formula & space group & functional & E$_{form}$ [eV atom⁻¹] \\
\hline
Ag3 P6 Si3 Sn2 & I$\bar{4}$3m, no. 217 & r2SCAN+rVV10 & -0.17 \\
Ge1 Mg1 Pt6 & P4/mmm, no. 123 & r2SCAN & -0.45 \\
Sr6NiAg & P-31c & r2SCAN & -0.04 \\
Ru4 Sc1 Y3 & P4/mmm, no. 123 & r2SCAN & -0.34 \\